First-principles data

the orthorhombic AlAuLa (001) surface (space group Pnma) (La termination above AuAl) was studied in r2SCAN, where its workfunction equals 1.85 eV.
BiZnO2I (space group P21/m) was studied in r²SCAN+SOC, where its magnitude of the valence-band spin splitting equals 0.00 meV, its spin-splitting coefficient αVB equals 0.00 eV Å, its spin splitting of the conduction band equals 0.00 meV and its linear spin-splitting coefficient of the conduction band equals 0.00 eV Å.
Within RPA on RPBE's orbitals, for r²SCAN's lowest face, tetragonal Al₂Ru₂CaB (space group P4/mmm) is found to have an E_surf (RPA) of 1.33 J m-2.
K2SrZrTe4 (space group P2/m) was studied in r²SCAN+rVV10, where its mean atomic volume equals 35.5 Å^3/atom.
Within HSE06, the rhombohedral Al₂Mo₃W₃ (101̄0) surface (space group R32) (6.0 Å thick) is found to have a computed E_gap of 0.00 eV.
Within r2SCAN, ZrPd7 (space group Fm-3m) is found to have a real part of the relative permittivity at 633 nm of -3.1 and an imaginary dielectric function ε2(633 nm) of 23.
tetragonal AlCuRu₂ (space group P4/mmm) was studied in HSE06 (remark: doubtful), where its average vF equals 6.540 10⁵ m/s.
β1-trinickel silicide was studied in r2SCAN, where its resistivity temperature coefficient α at 300 K equals 0.37 % per K, its volume resistivity at 77 K equals 5.1 μΩ cm, its electrical resistivity ρ at 300 K of a 8 nm wire oriented along the most favourable of the three axes equals 62 μΩ cm, its current-weighted MFP at 300 K equals 9.5 nm, its transport relaxation time τtr (Drude model, 300 K) equals 35 fs and its electron thermal conductivity ke at 300 K (WF law) equals 20 W/(m·K).
monoclinic Ga₃In₂N₅ (space group P2₁) was studied in r2SCAN, where its magnetic moment equals 0.00 μ_B/atom.
tetragonal AgCu₃Sr₂P₄ (space group P4̄m2) was studied in r2SCAN, where its mean Sr Bader volume equals 17.2 Å³, its mean Cu Bader volume equals 13.4 Å³, its mean Ag Bader volume equals 18.0 Å³ and its mean P Bader volume equals 21.0 Å³.
monoclinic FeMn₃P₂ (space group Pm) was studied in PBEsol+DMFT, where its largest lasting magnetic moment of any d shell in the paramagnetic regime equals 2.951 μB and its maximum instantaneous local moment of a d shell equals 3.249 μB.
rhombohedral ZrNbP₃O₁₂ (space group R3c) (calculated at 300 K) was studied in r2SCAN, where its isochoric heat capacity per unit volume equals 1.81 MJ/(m³ K).
Within PBEsol0, K6O2S (space group P-31m) is found to have a computed lowest direct band-gap energy E_dir of 2.756 eV.
Within r2SCAN, rhombohedral RhThH₆ (space group R3̄m) is found to have a Th 6d contribution to N(EF) in states per eV per Th atom of 0.50, a Th 5f contribution to N(EF) in states per eV per Th atom of 0.50, a Rh 4d contribution to N(EF) in states per eV per Rh atom of 0.63 and a H 1s contribution to N(EF) in states per eV per H atom of 0.045.
The vacancy-Cd pair (Va(P)–Cd(In)) in zincblende indium phosphide was studied in HSE06, where its total magnetisation (charge state +2) equals 0 μB and its total magnetisation (charge state 0) equals 0 μB.
Within r2SCAN, hexagonal Sn₆Mn₆Lu (space group P6/mmm) is found to have a modulus of rigidity (G) of 49.8 GPa, a Young's modulus (Y) of 119 GPa, a Poisson coefficient of 0.20, a volumetric mass density of 8.17 g cm⁻³, a modulus of hydrostatic compression of 64.2 GPa and a Ranganathan–Ostoja-Starzewski anisotropy index of 0.11.
Within r2SCAN, monoclinic Zn₃Ag₆Mg₂ (space group C2/m) is found to have an imaginary part of the interband dielectric function at 0.5 eV of 79, an imaginary part of the interband dielectric function at 0.75 eV of 51, an imaginary part of the interband dielectric function at 1 eV of 28, an imaginary part of the interband dielectric function at 1.25 eV of 17, an imaginary part of the interband dielectric function at 1.5 eV of 14 and an imaginary part of the interband dielectric function at 2 eV of 11.
rhombohedral rubidium hexafluorobromate (RbBrF₆) (space group R3̄m) was studied in r2SCAN, where its E_f equals -1.57 eV/atom.
monoclinic TmDy₂Na₃Te₆ (space group C2/m) was studied in r²SCAN+rVV10 shifted to the HSE06 gap (remark: 4f levels left out), where its computed offset of the absorption onset above the band gap equals 1.13 eV, its lowest photon energy with direct absorption coefficient α_dir ≥ 10 μm⁻¹ equals 3.00 eV, its α_dir(589 nm) equals 0.00 per μm and its theoretical maximum power conversion efficiency of a 0.5 μm thick solar cell from direct absorption equals 3.2 %.
orthorhombic AuBiO₃ (space group Pnma) (calculated at 600 K) was studied in r²SCAN+rVV10, where its upper cut-off frequency enclosing 50% of the integrated spectral thermal conductivity κ(ω) for 100 nm grains equals 50 cm⁻¹ and its upper cut-off frequency enclosing 90% of the integrated spectral thermal conductivity κ(ω) for 100 nm grains equals 178 cm⁻¹.
A N substitutional on Ge in half-Heusler PtTiGe (space group F4̄3m) (at the chemical potential limit most favorable to the defect) was studied in r²SCAN with HSE06 band edges, where its defect formation energy at the valence band maximum (q = +1) equals 5.48 eV, its defect formation energy at the valence band maximum (q = 0) equals 5.80 eV, its defect formation energy at the valence band maximum (q = -1) equals 6.42 eV, its defect formation energy at the valence band maximum (q = -2) equals 7.17 eV and its defect formation energy at the valence band maximum (q = -3) equals 8.13 eV.
Within r2SCAN, tetragonal SnPt₂Ca₅ (space group I4/mcm) is found to have a platinum 5d occupation number per atom of 9.5, a DOS-weighted average of E − EF over occupied Pt 5d states of -3.16 eV, a tin 5s occupation number per atom of 1.7, a DOS-weighted average of E − EF over occupied Sn 5s states of -7.26 eV, a tin 5p occupation number per atom of 4.3 and a DOS-weighted average of E − EF over occupied Sn 5p states of -1.73 eV.
Within r2SCAN, tetragonal RuTi₂Ta₂ (space group I4/mmm) is found to have a mean atomic volume of 16.6 Å^3/atom.
Within PBEsol, Ti4AlN3 (space group P63/mmc) is found to have a computed E_gap of 0.00 eV. Experimentally, it has a band gap of 0 eV (a metal, no gap).
Within r2SCAN, orthorhombic Zn₅LiF₁₂ (space group Cmmm) is found to have a mean atomic volume of 11.2 Å^3/atom.
tetragonal Cd₃Rb₄F₁₀ (space group I4/mmm) was studied in r2SCAN, where its energy above the ground-state hull equals 0.0 meV per atom, its cohesive energy Ec equals 3.62 eV/atom and its volumetric mass density equals 4.70 g cm⁻³.
Within HSE06, Sr2In6Ge (space group P-3m1) is found to have a computed E_gap of 0.00 eV.
Within r2SCAN, cubic RuMn₂Cr (space group Fm3̄m) is found to have a K0 of 144 GPa.
Lu3TaO7 (space group P-1) was studied in r2SCAN, where its oxygen 2p occupation number per atom equals 4.9 and its mean energy of the filled oxygen 2p states measured from the valence band edge equals -2.46 eV.
Within r²SCAN+U+rVV10 shifted to the HSE06 gap, triclinic MoBrCl₃ (space group P1̄) is found to have a computed offset of the absorption onset above the band gap of 0.20 eV, a lowest photon energy with direct absorption coefficient α_dir ≥ 10 μm⁻¹ of 2.15 eV, an α_dir(589 nm) of 7.6 per μm and a theoretical maximum power conversion efficiency of a 0.5 μm thick solar cell from direct absorption of 24.3 %.
Within HSE06+SOC, holes in the valence band of tetragonal Ga₂Ba₃O₆ (space group I4/mmm) is found to have a maximum power factor per unit relaxation time (PF/τ) at 300 K of 10 ×10¹⁰ W/(m K² s), a maximum power factor per unit relaxation time (PF/τ) at 600 K of 31 ×10¹⁰ W/(m K² s) and a maximum power factor per unit relaxation time (PF/τ) at 900 K of 52 ×10¹⁰ W/(m K² s).
A vacant Nb site in orthorhombic Nb₂Cs₅S₄Cl₉ (space group Immm) was studied in r²SCAN+rVV10 with HSE06 band edges (remark: further charges may be stable), where its no-phonon line energy for hole trapping by the defect in charge state -2 equals 1.39 eV, its lattice reorganization energy λ (h⁺ capture, initial q = -2) equals 0.82 eV, its mean phonon energy of the q → q + 1 hole-capture transition with q = -2 equals 15 meV, its Huang–Rhys factor S (lower bound, hole capture, q = -2) equals 53.6, its crossing-point barrier for nonradiative multiphonon hole capture by the center in charge state -2 equals 0.10 eV and its vertical emission energy for radiative hole capture by the -2 state equals 0.57 eV.